DFT results

Within HSE06 + SOC, wurtzite CdTe (P63mc, hexagonal) is found to have an undoped Seebeck coefficient at 900 K of -532 μV/K.

Within r²SCAN + SOC, CuGa2AsS2 (I-4m2) (remark: The undoped crystal's own electrons and holes change the coefficient by 10 μV/K or more up to 10¹⁹ per cm³ at 600 K and up to 10¹⁹ at 900 K, and the second set's often at heavier doping and lower temperature too. Those values, of which some even have their sign reversed, hang on the gap, and on giving electrons and holes the same relaxation time. r2SCAN usually makes a gap too narrow. HSE06 gives these bands a gap of 1.14 eV) is found to have an undoped Seebeck coefficient at 300 K of -420 μV/K, an undoped Seebeck coefficient at 600 K of -204 μV/K and an undoped Seebeck coefficient at 900 K of -138 μV/K.

AgInGeTe4 (I-4, tetragonal) was studied in r²SCAN + SOC (remark: The undoped crystal's own electrons and holes change the coefficient by 10 μV/K or more up to 10¹⁸ per cm³ at 900 K, and the second set's often at heavier doping and lower temperature too. Those values hang on the gap, and on giving electrons and holes the same relaxation time. r2SCAN usually makes a gap too narrow. HSE06 gives these bands a gap of 1.10 eV), where its intrinsic Seebeck coefficient along the a axis at 600 K equals 131 μV/K, its intrinsic Seebeck coefficient along the a axis at 900 K equals 108 μV/K, its c-axis Seebeck coefficient α_c (undoped, T = 600 K) equals -25 μV/K and its c-axis Seebeck coefficient α_c (undoped, T = 900 K) equals 33 μV/K.

LaBiOSe2 (P4/nmm, tetragonal) was studied in r²SCAN + SOC (remark: The undoped crystal's own electrons and holes change the coefficient by 10 μV/K or more up to 10¹⁹ per cm³ at 600 K and up to 10²⁰ at 900 K, and the second set's often at heavier doping and lower temperature too. Those values, of which some even have their sign reversed, hang on the gap, and on giving electrons and holes the same relaxation time. r2SCAN usually makes a gap too narrow. HSE06 gives these bands a gap of 0.44 eV), where its undoped Seebeck coefficient at 300 K equals -217 μV/K, its undoped Seebeck coefficient at 600 K equals -144 μV/K and its undoped Seebeck coefficient at 900 K equals -123 μV/K.

Within DFT-HSE06, tetragonal TmAgTe2 is found to have an undoped Seebeck coefficient at 900 K of 72 μV/K.

Au2SeS (Cm, monoclinic) was studied in r²SCAN + SOC (remark: The undoped crystal's own electrons and holes change the coefficient by 10 μV/K or more up to 10¹⁸ per cm³ at 300 K, up to 10¹⁹ at 600 K and up to 10²⁰ at 900 K, and the second set's often at heavier doping and lower temperature too. Those values, of which some even have their sign reversed, hang on the gap, and on giving electrons and holes the same relaxation time. r2SCAN usually makes a gap too narrow. HSE06 gives these bands a gap of 0.55 eV), where its Seebeck coefficient S of the undoped material at 300 K along the principal axis of lowest conductivity equals 295 μV/K, its Seebeck coefficient S of the undoped material at 600 K along the principal axis of lowest conductivity equals 157 μV/K and its Seebeck coefficient S of the undoped material at 900 K along the principal axis of lowest conductivity equals 106 μV/K.

Within r²SCAN + SOC, As2Se2S (R3m, rhombohedral) (remark: The undoped crystal's own electrons and holes change the coefficient by 10 μV/K or more up to 10¹⁸ per cm³ at 600 K and up to 10¹⁹ at 900 K, and the second set's often at heavier doping and lower temperature too. Those values hang on the gap, and on giving electrons and holes the same relaxation time. r2SCAN usually makes a gap too narrow. HSE06 gives these bands a gap of 0.97 eV) is found to have an intrinsic Seebeck coefficient along the a axis at 600 K of -259 μV/K, an intrinsic Seebeck coefficient along the a axis at 900 K of -172 μV/K, a c-axis Seebeck coefficient α_c (undoped, T = 600 K) of 399 μV/K and a c-axis Seebeck coefficient α_c (undoped, T = 900 K) of 212 μV/K.

Hg2P3Cl (C2/c, monoclinic) was studied in r²SCAN + SOC, where its undoped Seebeck coefficient at 900 K equals -225 μV/K.

Within HSE06 + SOC, AuAsTe (Pca21) is found to have an undoped Seebeck coefficient at 600 K of -149 μV/K and an undoped Seebeck coefficient at 900 K of -108 μV/K.

TaSe3 (P21/m, monoclinic) was studied in r²SCAN + SOC (remark: The undoped crystal's own electrons and holes change the coefficient by 10 μV/K or more up to 10²⁰ per cm³ at 300 K, up to 10²¹ at 600 K and up to 10²¹ at 900 K, and the second set's often at heavier doping and lower temperature too. Those values hang on the overlap, and on giving electrons and holes the same relaxation time. r2SCAN can close a real gap. HSE06 gives these bands no gap), where its undoped Seebeck coefficient at 300 K equals 31 μV/K, its undoped Seebeck coefficient at 600 K equals 24 μV/K and its undoped Seebeck coefficient at 900 K equals 15 μV/K.

Within HSE06 + SOC, Bi2Se2S (R-3m) is found to have an intrinsic Seebeck coefficient along the a axis at 300 K of -114 μV/K, an intrinsic Seebeck coefficient along the a axis at 600 K of -94 μV/K, an intrinsic Seebeck coefficient along the a axis at 900 K of -82 μV/K, a c-axis Seebeck coefficient α_c (undoped, T = 300 K) of 13 μV/K, a c-axis Seebeck coefficient α_c (undoped, T = 600 K) of 39 μV/K and a c-axis Seebeck coefficient α_c (undoped, T = 900 K) of 110 μV/K.

LaCuSn (P63/mmc) was studied in HSE06 + SOC, where its undoped Seebeck coefficient at 300 K equals -11 μV/K, its undoped Seebeck coefficient at 600 K equals -19 μV/K and its undoped Seebeck coefficient at 900 K equals -23 μV/K.

Within r²SCAN + SOC, Y2ScN3 (P-3m1, trigonal) (remark: The undoped crystal's own electrons and holes change the coefficient by 10 μV/K or more up to 10¹⁹ per cm³ at 600 K and up to 10¹⁹ at 900 K, and the second set's often at heavier doping and lower temperature too. Those values, of which some even have their sign reversed, hang on the gap, and on giving electrons and holes the same relaxation time. r2SCAN usually makes a gap too narrow. HSE06 gives these bands a gap of 0.98 eV) is found to have an intrinsic Seebeck coefficient along the a axis at 300 K of -372 μV/K, an intrinsic Seebeck coefficient along the a axis at 600 K of -192 μV/K, an intrinsic Seebeck coefficient along the a axis at 900 K of -132 μV/K, a c-axis Seebeck coefficient α_c (undoped, T = 300 K) of -360 μV/K, a c-axis Seebeck coefficient α_c (undoped, T = 600 K) of -208 μV/K and a c-axis Seebeck coefficient α_c (undoped, T = 900 K) of -149 μV/K.

Within HSE06 + SOC, arsenopyrite-type RuSbTe (P21/c) is found to have an undoped Seebeck coefficient at 600 K of 394 μV/K and an undoped Seebeck coefficient at 900 K of 225 μV/K.

BaLaAuTeSe2 (Cmcm, orthorhombic) was studied in r²SCAN + SOC, where its intrinsic Seebeck coefficient along the a axis at 900 K equals 39 μV/K, its thermopower S (undoped, b direction, 900 K) equals -809 μV/K and its c-axis Seebeck coefficient α_c (undoped, T = 900 K) equals 203 μV/K.

PdSnSe4 (C2/m, monoclinic) was studied in r²SCAN + SOC (remark: The undoped crystal's own electrons and holes change the coefficient by 10 μV/K or more up to 10¹⁹ per cm³ at 300 K, up to 10¹⁹ at 600 K and up to 10²⁰ at 900 K, and the second set's often at heavier doping and lower temperature too. Those values, of which some even have their sign reversed, hang on the gap, and on giving electrons and holes the same relaxation time. r2SCAN usually makes a gap too narrow. HSE06 gives these bands a gap of 0.32 eV), where its S (undoped, highest-σ direction, 300 K) equals 65 μV/K, its S (undoped, highest-σ direction, 600 K) equals 50 μV/K, its S (undoped, highest-σ direction, 900 K) equals 43 μV/K, its undoped Seebeck coefficient along the second-best conducting direction at 300 K equals -204 μV/K, its undoped Seebeck coefficient along the second-best conducting direction at 600 K equals -157 μV/K and its undoped Seebeck coefficient along the second-best conducting direction at 900 K equals -109 μV/K.